DFT results

At the DFT (r2SCAN) level, hexagonal TaFe$_{2}$ (space group P6$_{3}$/mmc) shows a cell volume V (12 atoms) of 161.4 Å³.
According to DFT (r2SCAN), tetragonal WRhCu$_{2}$ (space group P4/mmm) has a unit-cell volume of 53.11 Å³, a number of formula units Z of 1 and a volume per atom of 13.28 Å³.